According to r2SCAN meta-GGA, tetragonal SrAgF<sub>4</sub> (space group I4/mcm) has a largest sphere-integrated spin magnetic moment of 0.58 μB and an energy of the lowest competing magnetic order relative to the lowest altermagnetic order of -3.5 meV per magnetic atom.